DFT results

r2SCAN+U run on cavoite (CaV3O7) finished: Curie Weiss temperature = 16 K